{"compound": "famatinite Cu₃SbS₄", "space_group": "I4̄2m", "system": "pressure: 12 GPa", "method": "DFT-PBE", "theoretical electronic band gap [eV]": 0.00, "measured": "Cu3SbS4 (famatinite, I-42m) at ambient pressure: band gap 0.74 eV (298 K)"}
{"compound": "cubic HgF₂", "method": "r2SCAN+rVV10", "theoretical electronic band gap [eV]": 1.44}